Computed values

Be2UZrN4 [I-4] by r²SCAN -> total spin moment per formula unit 2.0 μB